Calculated properties

With MVS, we obtain for USSe (space group Pnma) (remark: doubtful: the run may have ended in a false, metastable or unconverged electronic or spin state) a magnetic moment of 2.01 μB/formula unit.
Calculations on Fe3GeTe2 (FGT) (space group No. 194) with r²SCAN+rVV10 yield a magnetic moment of 6.95 μB/formula unit.
With PBEsol, we obtain for Co2Ni2CuRu2 (space group No. 6) (remark: another spin order may be lower) a magnetic moment of 2.16 μB/formula unit.
With PBE+D3(BJ), we obtain for CrF2 (chromium(II) fluoride) (space group No. 14) (remark: other calculations of this phase find no net moment) a magnetic moment of 4.00 μB/formula unit.